| Formula | Space group | Case | Functional | Remark | Result |
|---|---|---|---|---|---|
| kesterite Cu₂ZnGeTe₄ | - | Co_Cu defect (site 2 of 2), 1 in 10 | r2SCAN+rVV10 | doubtful: the moment doesn't fit the electron count, so bands are partly filled on this k-mesh | net spin moment of the cell 2.121 μB; largest spin moment on one atom 2.044 μB |
| La₂Pd₉Sn₄ | P3̄m1 | - | r2SCAN | - | states at the Fermi level per eV per atom of its element (La 5d) 0.73; states at the Fermi level per eV per atom of its element (La 4f) 0.064; states at the Fermi level per eV per atom of its element (Pd 4d) 0.28; states at the Fermi level per eV per atom of its element (Sn 5s) 0.056; states at the Fermi level per eV per atom of its element (Sn 5p) 0.55 |
| Au₂PbBi | Amm2 | - | r2SCAN | - | unscreened plasma energy of free electrons 7.21 eV; least unscreened plasma energy over polarisations 6.41 eV; lowest plasmon 10.46 eV; plasmonic quality −ε1/ε2 at 633 nm 0.85; sunlight absorbed by an opaque piece 26 %; daylight through a 10 nm film 21 % |
| zircon-type ScPO₄ | I4₁/amd | temperature: 300 | r2SCAN | - | lattice thermal conductivity along c at 300 K by the Boltzmann equation in r2SCAN 22.03 W/(m K) |
| Li₂GeTe₃ | Imm2 | - | PET-OMat-S (machine-learned potential) | without LO-TO splitting | highest zone-center phonon 324 cm-1 |
| BaTb₂S₄ | Pnma | N_S defect, site 4c at 0.08 0.25 0.58, in the growth that favours it most | r2SCAN+rVV10 with HSE06 band edges | further charges may be stable | formation energy with Fermi level in mid gap 1.70 eV |
| monolayer WSe2 on 1T-TaSe2 | - | - | r2SCAN+rVV10 | - | unrelaxed work of separation 0.301 J/m²; spacing 3.43 Å; work function of the contact 4.84 eV |
| YNbRh2Sb2 | Pmn21 | - | HSE06 | - | theoretical band gap 1.13 eV |
| Ba6Rh2PBr3 | C2/m | - | r2SCAN+rVV10 | - | electrons per atom (filled shells, Br 4p) 5.8; band centre from the valence band top (filled shells, Br 4p) -4.37 eV |
| W₂TeSeS₂ | P3m1 | - | r2SCAN+rVV10 | - | elastic constant (C11) 212 GPa; elastic constant (C12) 48.2 GPa; elastic constant (C13) 11.1 GPa; elastic constant (C33) 50.8 GPa; elastic constant (C44) 16.2 GPa; elastic constant (C14) -0.1 GPa |
| MgSO₄·H₂O | C2/c | N_O defect, site 8f at 0.2 0.48 0.85 | r2SCAN with HSE06 band edges | further charges may be stable | transition level above valence band (0/-1) 2.58 eV; transition level below conduction band (0/-1) 5.09 eV |
| Hf₃CoIrCuAl₃ | P6̄ | - | r2SCAN | - | shear modulus 86.3 GPa; Young's modulus 219 GPa; Poisson ratio 0.27; density 10.7 g/cm³; hydrostatic bulk modulus 158 GPa; universal anisotropy index 0.94 |